## In3Se [Cmmm]
r2SCAN+rVV10 results
intensity reflection coefficient at 450 nm: 58 %
intensity reflection coefficient at 550 nm: 51 %
intensity reflection coefficient at 633 nm: 58 %
intensity reflection coefficient at 650 nm: 60 %